Computed values

| Crystal | Space group | Case | experimental value | Method | Remark | Result |
|---|---|---|---|---|---|---|
| Ag1 Hg1 Te2 Tl1 | C2/m, monoclinic | - | - | r2SCAN+rVV10 | - | ΔEf -0.2 eV per atom |
| cubic KMnCl₃ | - | - | - | r2SCAN+U shifted to the HSE06 gap | - | threshold energy for direct absorption of 10 per micrometer 5.72 eV; coefficient of direct absorption for 589 nm light 0.00 per μm; limiting efficiency of a 0.5-micrometre-thick solar cell based on the direct absorption spectrum 0.0 % |
| Br1 Cs1 F2 | P6₃/mmc, hexagonal | - | - | BEEF-vdW | - | direction-averaged hole mass mh (harmonic mean) 3.939 m0; elastic constant C11 15.17 GPa; elastic constant C12 9.83 GPa; elastic constant C13 10.66 GPa; elastic constant C33 17.05 GPa |
| As3 Ga1 Rh4 Sr2 | P4̄m2, tetragonal | - | - | r2SCAN | - | ΔEf -0.8 eV per atom |
| Bi1 Co1 O6 Pt1 | P3̄1c, trigonal | - | - | r2SCAN+U | - | electronic density of states at the Fermi level N(EF) 0.31 per eV per atom |
| amorphous Zr–Si–P (76 at.% Zr, 10 at.% Si and 14 at.% P) | - | - | - | r2SCAN | a learned potential made the glass | mass per unit volume 6.154 g/cm³; mean coordination 11.95; bond length (mean) 3.095 Å; energy of formation ΔEf -0.561 eV per atom |
| V4Ni2Rh3 | C2/m | - | - | r2SCAN | - | average V Bader charge 1.00 e; average Ni Bader charge -0.48 e; average Rh Bader charge -1.01 e |
| Mo1 W1 | P4₂/mmc, tetragonal | - | - | HSE06 | - | theoretical VBM–CBM gap 0.0 eV |
| Cs3 F9 La1 Na2 | P3̄m1, trigonal | - | - | r2SCAN | - | TMF 122 K; Weiss temperature θW 121 K; spin-wave bandwidth 486 meV |
| VPt | P4/mmm | +1% biaxial strain in the (001) plane | - | LAK | - | DOS within ~0.2 eV of EF 0.668 states/eV per atom; average Fermi velocity 4.549 10⁵ m/s; E(ε) − E(0) 3.848 meV per atom; mean in-plane stress (negative in compression) 4.559 GPa |
| Hf₂Au/Ge (100) interface | - | - | - | r2SCAN with HSE06 band edges | this method failed its lab check | Schottky barrier Φn 0.57 eV; Schottky barrier Φp 0.08 eV |
| delta-MoN | P6₃mc, hexagonal | - | MoN (phase not stated): formation enthalpy -17 kcal/mol | HSEsol | - | ΔEf -0.6 eV per atom |
| VMnIr2 | P4/mmm | - | - | r2SCAN | - | shear modulus 134 GPa; tensile modulus 340 GPa; Poisson's ratio 0.26; crystal density 15 g/cm³; inverse volume compressibility 239 GPa; universal elastic anisotropy index 0.66 |
| Al1 Dy1 O3 | Pnma, orthorhombic | (1 0 0)-oriented surface, outermost layer 2 O, subsurface Dy | - | r2SCAN | - | outward displacement of the outermost O atoms relative to the slab centre -0.19 Å |
| C4H20Cl6Ir2O6 | P-1 | - | - | r2SCAN+D3(BJ)-ATM | doubtful | direction-averaged hole mass mh (harmonic mean) 8.346 m0 |
| F1 N1 Np1 | Pmmn, orthorhombic | - | - | r2SCAN | - | on-site magnetic moment m_Np 2.63 μB; on-site magnetic moment m_N -0.15 μB |